{"compound": "rutile-type manganese(II) fluoride", "method": "PBEsol, harmonic, on the crystal relaxed again in that", "ω_max(Γ) with LO-TO splitting [1/cm]": 469}